Calculated properties

rhombohedral La2RuAlO6 (R-3) was studied in HSE06, where its largest on-site spin moment equals 0.832 μB. Rb3ErV2O8 (P-3m1) (+2.4% biaxial strain in the (11-20) plane, other dimensions held) was studied in GGA-PBEsol (remark: not the ground state), where its largest on-site spin moment equals 2.877 μB, its energy relative to the unstrained structure equals 5.575 meV/atom and its average in-plane stress (σxx + σyy)/2 (tensile > 0) equals 2.275 GPa. Li14Mn2O9 (P-3) (+1% biaxial strain in the (0001) plane) was studied in AM05, where its largest on-site spin moment equals 4.124 μB. monoclinic Mn6S4SeTe (Cm) was studied in r2SCAN+rVV10 (remark: not the ground state), where its largest on-site spin moment equals 4.522 μB. wolframite-type FeMoO4 (P2/c) was studied in HSE06, where its largest on-site spin moment equals 4.060 μB. rhombohedral In2PbMnCl6 (R-3) was studied in r²SCAN, where its largest on-site spin moment equals 4.505 μB. Within MS-B86bl, CoB2O4 (C2/c) (remark: not the ground state) is found to have a largest on-site spin moment of 2.661 μB. Within PBE+U, tetragonal Cs2KVF7 (P4/mbm) is found to have a largest on-site spin moment of 0.980 μB. Within M05-2X, rhombohedral PbNiC2O6 (R-3m) (at 7.5 GPa) is found to have a largest on-site spin moment of 1.806 μB. 1T-VBr2 was studied in r2SCAN+D3(BJ)+SOC (remark: not the ground state), where its largest on-site spin moment equals 2.687 μB and its largest absolute orbital contribution to an atom's magnetic moment equals 0.008 μB. Within r²SCAN, H4NiO2Br2 (C2/m) is found to have a largest on-site spin moment of 1.647 μB. Within HSE12, the (100) surface plane of orthorhombic VBiO3 (Pnma) (8.4 Å film) is found to have a largest on-site spin moment of 1.673 μB. B2 ScCo was studied in TASK, where its largest on-site spin moment equals 1.238 μB. Within HSE06, monoclinic Mn3ZnS2Te2 (Pm) (+3.6% shear strain between [001] and [010]) is found to have a largest on-site spin moment of 4.526 μB, an energy relative to the unstrained structure of 1.305 meV/atom and a stress in shear of 0.440 GPa. Within OFR2, triclinic InSn11O6F6Br6 (P1) is found to have a largest on-site spin moment of 0.409 μB. Ru5NiCu4 (P3m1) was studied in HSEsol (remark: doubtful), where its largest on-site spin moment equals 1.315 μB.